tetragonal Rh9Ir2Pt in P4/mmm | r²SCAN | resistivity times mean free path along worst axis: 5.46 ×10⁻¹⁶ Ω m²
tetragonal Mg2Mo4NiRh5 in I4/mmm | r²SCAN | lattice constant a: 3.936 Å | lattice constant c: 22.32 Å | density: 9.658 g/cm³ | mean distance to the nearest neighbour: 2.685 Å | shortest distance from Ni to its first shell of neighbours: 2.724 Å | longest distance from Ni to its first shell of neighbours: 2.783 Å
monoclinic YSnTe3 in C2/m | r2SCAN+rVV10 | interband ε2 (0.5 eV): 1.2 | interband ε2 (0.75 eV): 1.6 | interband ε2 (1 eV): 2.3 | interband ε2 (1.25 eV): 4.5 | interband ε2 (1.5 eV): 6.9 | interband ε2 (2 eV): 14
monoclinic KZrAsO5 in C2/c | r²SCAN (remark: without LO-TO splitting) | highest zone-center phonon: 906 cm⁻¹